LaRh2InSn (I4mm, tetragonal); MACE-MPA-0 (machine-learned potential); volume of the unit cell (Z = 2): 229.2 Å³
In5GaN6 (P2/m, monoclinic); MACE-MPA-0 (machine-learned potential); conventional cell volume: 149.1 Å³; number of atoms in the cell: 12